First-principles data

r2SCAN+rVV10 with HSE06 band edges run on F-43m GaSb(100) on Pnma Sb2Se3(100) finished: valence band step from Sb2Se3 to GaSb = 1.07 eV, conduction band step from Sb2Se3 to GaSb = 0.342 eV
r2SCAN+rVV10 with HSE06 band edges run on R3m RbIO3(11-20) on Cmcm Sr2Ta2O7(010), fit 2 finished: valence band step from Sr2Ta2O7 to RbIO3 = 1.02 eV, conduction band step from Sr2Ta2O7 to RbIO3 = 0.250 eV
r2SCAN+rVV10 with HSE06 band edges run on Cu3NbSe4(110)/CuGaSe2(110) junction finished: valence band step from CuGaSe2 to Cu3NbSe4 = 0.0429 eV, conduction band step from CuGaSe2 to Cu3NbSe4 = 0.828 eV
r2SCAN+rVV10 with HSE06 band edges run on Ca2AsI(10-14)/Th3P4(100) junction finished: valence band step from Th3P4 to Ca2AsI = -0.34 eV, conduction band step from Th3P4 to Ca2AsI = 1.22 eV
r2SCAN+rVV10 with HSE06 band edges run on GdTaO4(001)/CaCN2(01-12) junction (remark: 4f levels left out) finished: valence band step from CaCN2 to GdTaO4 = -2.34 eV, conduction band step from CaCN2 to GdTaO4 = -1.59 eV
r2SCAN+rVV10 with HSE06 band edges run on cubic CdS(111)A/CdAs2(100) junction finished: valence band step from CdAs2 to CdS = -1.26 eV, conduction band step from CdAs2 to CdS = -0.06 eV
r2SCAN+rVV10 with HSE06 band edges run on trigonal GeO2(10-11)/ZrGeO4(001) junction finished: valence band step from ZrGeO4 to GeO2 = 0.16 eV
r2SCAN+rVV10 with HSE06 band edges run on Ca4As2O(001)/SnO2(110) junction, coincidence cell 2 finished: valence band step from SnO2 to Ca4As2O = 2.93 eV, conduction band step from SnO2 to Ca4As2O = 1.93 eV
r2SCAN+rVV10 with HSE06 band edges run on cubic CdS(110)/Sr2Nb2O7(010) junction finished: valence band step from Sr2Nb2O7 to CdS = 2.12 eV, conduction band step from Sr2Nb2O7 to CdS = 0.18 eV
r2SCAN+rVV10 with HSE06 band edges run on tetragonal GeO2(100)/As2SO6(001) junction finished: valence band step from As2SO6 to GeO2 = -1.43 eV, conduction band step from As2SO6 to GeO2 = -3.40 eV
r2SCAN+rVV10 with HSE06 band edges run on Ga2Te5(100)/Nd2O2Te(101) junction (remark: 4f levels left out) finished: valence band step from Nd2O2Te to Ga2Te5 = -1.35 eV, conduction band step from Nd2O2Te to Ga2Te5 = -2.02 eV
r2SCAN+rVV10 with HSE06 band edges run on MnTe(0001)/La2O2Se(0001) junction finished: valence band step from La2O2Se to MnTe = -0.52 eV, conduction band step from La2O2Se to MnTe = -2.72 eV
r2SCAN+rVV10 with HSE06 band edges run on Cu2ZnGeSe4(001)/Ag2ZnSnS4(001) junction finished: valence band step from Ag2ZnSnS4 to Cu2ZnGeSe4 = 0.75 eV, conduction band step from Ag2ZnSnS4 to Cu2ZnGeSe4 = 0.22 eV
r2SCAN+rVV10 with HSE06 band edges run on SrTiO3(110)/rhombohedral BaTiO3(11-20) junction finished: valence band step from BaTiO3 to SrTiO3 = 0.0384 eV, conduction band step from BaTiO3 to SrTiO3 = -0.293 eV [experiment: the interface of SrTiO3 with BaTiO3: valence band offset 0 eV (in size)]
r2SCAN+rVV10 with HSE06 band edges run on cubic SrZrO3(110)/InP(110) junction finished: valence band step from InP to SrZrO3 = -2.85 eV, conduction band step from InP to SrZrO3 = 0.61 eV
r2SCAN+rVV10 with HSE06 band edges run on AlP(110)/CdTe(110) junction finished: valence band step from CdTe to AlP = -0.104 eV, conduction band step from CdTe to AlP = 0.870 eV
r2SCAN+rVV10 with HSE06 band edges run on monoclinic HfZrO4(001) [ferroelectric hafnia (100)]/TaON(100) junction, coincidence cell 2 finished: valence band step from TaON to HfZrO4 = -1.03 eV, conduction band step from TaON to HfZrO4 = 1.61 eV
r2SCAN+rVV10 with HSE06 band edges run on Na3As(10-10)/cubic HfO2(110) junction finished: valence band step from HfO2 to Na3As = 3.04 eV, conduction band step from HfO2 to Na3As = -1.68 eV
r2SCAN+rVV10 with HSE06 band edges run on Fm-3m K2PdCl6(111) on P63/mmc MoTe2(0001) finished: valence band step from MoTe2 to K2PdCl6 = -1.61 eV, conduction band step from MoTe2 to K2PdCl6 = -0.68 eV
r2SCAN+rVV10 with HSE06 band edges run on AlWO4(20-1)/cubic CdS(110) junction finished: valence band step from CdS to AlWO4 = -1.23 eV, conduction band step from CdS to AlWO4 = -1.01 eV
r2SCAN+rVV10 with HSE06 band edges run on Pnma Sb2S3(100) on Fd-3m La2Hf2O7(110) finished: valence band step from La2Hf2O7 to Sb2S3 = 1.89 eV, conduction band step from La2Hf2O7 to Sb2S3 = -2.23 eV
r2SCAN+rVV10 with dielectric-dependent hybrid r2SCAN band edges run on I-42d CdSiAs2(110) on I-42d CdGeAs2(110) (remark: not checked against measurements) finished: valence band step from CdGeAs2 to CdSiAs2 = -0.25 eV, conduction band step from CdGeAs2 to CdSiAs2 = 0.83 eV
r2SCAN+rVV10 with HSE06 band edges run on FeGa3(001)/Si(100) junction finished: valence band step from Si to FeGa3 = -0.17 eV, conduction band step from Si to FeGa3 = -0.37 eV
r2SCAN+rVV10 with dielectric-dependent hybrid r2SCAN band edges run on AlP(110)/ZnSnP2(110) junction (remark: not checked against measurements) finished: valence band step from ZnSnP2 to AlP = -0.95 eV, conduction band step from ZnSnP2 to AlP = -0.19 eV
r2SCAN+rVV10 with HSE06 band edges run on SiGe(110)/Ca2PI(10-11) junction finished: valence band step from Ca2PI to SiGe = 0.949 eV, conduction band step from Ca2PI to SiGe = -0.367 eV
r2SCAN+rVV10 with HSE06 band edges run on P42/nmc ZrO2(101) on I41/amd NbBO4(100) finished: valence band step from NbBO4 to ZrO2 = -0.429 eV, conduction band step from NbBO4 to ZrO2 = 0.960 eV
r2SCAN+rVV10 with HSE06 band edges run on RbCaF3(110)/Sb2S3(100) junction finished: valence band step from Sb2S3 to RbCaF3 = -3.89 eV, conduction band step from Sb2S3 to RbCaF3 = 3.04 eV
r2SCAN+rVV10 with HSE06 band edges run on Si2N2O(100)/InN(10-10) junction finished: valence band step from InN to Si2N2O = -1.51 eV, conduction band step from InN to Si2N2O = 4.46 eV
r2SCAN+rVV10 with HSE06 band edges run on Si(100)/Ba4Sb2O(001) junction finished: valence band step from Ba4Sb2O to Si = 0.377 eV, conduction band step from Ba4Sb2O to Si = 0.537 eV
r2SCAN+rVV10 with HSE06 band edges run on Sr3SiO5(100)/BaMg2P2(10-11) junction finished: valence band step from BaMg2P2 to Sr3SiO5 = -2.64 eV, conduction band step from BaMg2P2 to Sr3SiO5 = 1.21 eV
r2SCAN+rVV10 with HSE06 band edges run on BaBr2(100)/Rb2PtS2(001) junction finished: valence band step from Rb2PtS2 to BaBr2 = -4.40 eV, conduction band step from Rb2PtS2 to BaBr2 = -1.62 eV
r2SCAN+rVV10 with HSE06 band edges run on Fm-3m NaBr(110) on I4/mmm Bi2O2Se(103) finished: valence band step from Bi2O2Se to NaBr = -1.27 eV, conduction band step from Bi2O2Se to NaBr = 3.12 eV